First-principles data

Crystal, Space group, Theory, Unit cell volume [Å³], Number of formula units Z, Volume per atom [Å³]
FrNa2NbO4, No. 121, r2SCAN, 296.0, 2, 18.50